Calculated properties

monoclinic AlIn₃PAs₃ (Cm, No. 8)
functional: PET-OMat-S (machine-learned potential)
remark: without LO-TO splitting
highest zone-center phonon frequency: 369 cm-1

hexagonal BaCoCO₃F₂ (P6₃, No. 173)
functional: r2SCAN+U and HSE06
remark: signs depend on the cell's orientation
piezoelectric stress coefficient (e14): -0.02 C/m²
piezoelectric stress coefficient (e15): 0.00 C/m²
piezoelectric stress coefficient (e31): -0.13 C/m²
piezoelectric stress coefficient (e33): -0.30 C/m²

aluminum nitride (AlN), Y atom occupying an Al lattice site paired with a Si atom occupying an Al lattice site (YAl–SiAl)
functional: HSE
binding energy (positive if they attract) (Si_Al(+1) + Y_Al(0) → Si_Al–Y_Al(+1)): 0.13 eV
binding energy (positive if they attract) (Si_Al(+1) + Y_Al(0) + e⁻ → Si_Al–Y_Al(0)): 0.49 eV
binding energy (positive if they attract) (Si_Al(-1) + Y_Al(0) → Si_Al–Y_Al(-1)): 0.59 eV

TiV3 (Fm-3m)
functional: r²SCAN
states at the Fermi level: 1.18 per eV per atom

rhombohedral InBN₂ (R3m, No. 160)
functional: RPA@r2SCAN
formation energy: 0.11 eV/atom

rhombohedral Sn₃MnK₂O₈ (R3m, No. 160)
functional: r2SCAN+U
distance to the next valence band of its spin: 0.13 eV

tetragonal tin antimonide (SnSb) (I4mm, No. 107)
functional: r2SCAN+rVV10
nearest neighbours (Sn–Sb): 2.88 Å

monoclinic Ca₂P₂S₆ (P2₁/c, No. 14), H in an interstitial position (Hᵢ)
functional: r2SCAN with HSE06 band edges
remark: further charges may be stable
zero phonon line (electron capture at charge 0): 2.20 eV
relaxation energy (electron capture at charge 0): 1.50 eV
emission peak if radiative (electron capture at charge 0): 0.70 eV
emission width at 300 K (electron capture at charge 0): 0.68 eV